Simulation summary

CoSn2 intermetallic [I4/mcm]
functional: MACE-MPA-0 (machine-learned potential)
cell volume (12 atoms): 222.8 Å³

Co2Ni3Ru intermetallic [P4/mmm]
functional: SevenNet-0 (machine-learned potential)
conventional cell volume (6 atoms): 68.87 Å³

potassium copper rhodium bromide K2CuRhBr6 [Fm-3m]
functional: r²SCAN+rVV10
unit-cell volume: 1058 Å³
number of formula units Z: 4
volume per atom: 26.44 Å³

C13H11CuN3O6 [P-1]
functional: r²SCAN+rVV10
unit cell volume: 629.7 Å³
number of atoms in the cell: 68

SrLaAgTe3 [P21/m]
functional: GGA-PBEsol
unit cell volume: 387.6 Å³
number of atoms in the cell: 12
volume per atom: 32.30 Å³

Rb2CmTe3O12 [C2/m]
functional: r²SCAN
unit-cell volume: 576.7 Å³
number of atoms in the cell: 36

ZrPt8 intermetallic [I4/mmm]
functional: SevenNet-0 (machine-learned potential)
cell volume: 290.8 Å³
number of atoms in the cell: 18
volume per atom: 16.15 Å³

Cr2FeIr3 intermetallic [Cmmm]
functional: r²SCAN
volume of the conventional unit cell (Z = 2): 160.9 Å³

Ba2MgMoO6 [Fm-3m]
functional: GGA-PBEsol
unit-cell volume: 525.0 Å³
number of atoms in the cell: 40
volume per atom: 13.13 Å³

NaLiSeO4 [F-43m]
functional: LAK
unit cell volume: 510.8 Å³
number of atoms in the cell: 28

bismuth nickel sulfide Bi4Ni5S4 [Fmm2]
functional: r²SCAN+rVV10
volume of the conventional unit cell (52 atoms): 971.9 Å³

Mg5Zr3 intermetallic [I4/mmm]
functional: vdW-DF2
cell volume (Z = 2): 363.4 Å³

yttrium titanium tungsten oxide Y2TiWO8 [I-4]
functional: r²SCANh
unit-cell volume: 289.2 Å³
number of formula units Z: 2

TiHf3S2Se6 [P3m1]
functional: MACE-MPA-0+D3(BJ) (machine-learned potential)
cell volume V (12 atoms): 271.3 Å³
volume per atom: 22.61 Å³

TiPt2Ag intermetallic [I4/mmm]
functional: r²SCAN
unit-cell volume: 123.6 Å³
number of atoms in the cell: 8
volume per atom: 15.45 Å³

cesium manganese sulfide CsMnS2 [C2/c]
functional: r²SCAN+rVV10
unit-cell volume (Z = 4): 480.8 Å³

Sr3Pt3Ga8 intermetallic [C2/m]
functional: r²SCAN
cell volume: 551.0 Å³
number of atoms in the cell: 28

Cs2Sb2STe2Se [P1]
functional: PET-MAD-S 1.6 (machine-learned potential)
cell volume: 344.2 Å³
number of atoms in the cell: 8

Ba2OsH6 [Fm-3m]
functional: r²SCAN
cell volume (36 atoms): 522.0 Å³

NbS3 [P21/m]
functional: r²SCAN+D4
cell volume (8 atoms): 154.0 Å³
volume per atom: 19.25 Å³

lithium aluminum selenide LiAlSe2 [I-42d]
functional: HSE
unit-cell volume: 370.1 Å³
number of atoms in the cell: 16

tungsten fluoride WF5 [C2/c]
functional: r²SCAN+U+rVV10
unit cell volume (Z = 4): 315.1 Å³

rubidium lanthanum cerium sulfide Rb3La2CeS6 [C2/m]
functional: r²SCAN+rVV10
unit-cell volume: 722.6 Å³
number of atoms in the cell: 24
volume per atom: 30.11 Å³

C16H10O2S [P-1]
functional: r²SCAN+rVV10
volume of the conventional unit cell (Z = 2): 593.9 Å³

AgInTe2 [R3m]
functional: SevenNet-0 (machine-learned potential)
remark: doubtful: it relaxed to a cell whose proportions differ from the given one's by over 8%
cell volume (hexagonal axes, 12 atoms): 367.5 Å³

SrB2O4 [P6_3/mcm]
functional: r²SCAN+rVV10
unit-cell volume (42 atoms): 668.2 Å³
volume per atom: 15.91 Å³

Nb [Im-3m]
functional: GGA-PBE
unit-cell volume (2 atoms): 36.27 Å³

strontium calcium copper silicide SrCaCu4Si4 [Cmmm]
functional: GGA-PBEsol
volume of the conventional unit cell (20 atoms): 326.9 Å³

silver lead oxide AgPbO2 [R-3m]
functional: r²SCAN
volume of the conventional unit cell (hexagonal axes): 177.2 Å³
number of formula units Z: 3
volume per atom: 14.77 Å³

Mn5Ga2Al intermetallic [I4/mmm]
functional: r²SCAN
remark: not the ground state; doubtful: it relaxed to a cell whose proportions differ from the given one's by over 8%
volume of the unit cell (Z = 2): 222.9 Å³
volume per atom: 13.93 Å³

Ga4InPAs4 [R3m]
functional: r²SCAN+D4
conventional cell volume (hexagonal axes): 691.8 Å³
number of formula units Z: 3
volume per atom: 23.06 Å³

Sn2AgCuSc2S6 [Cm]
functional: LC-ωPBE
unit-cell volume: 515.7 Å³
number of formula units Z: 2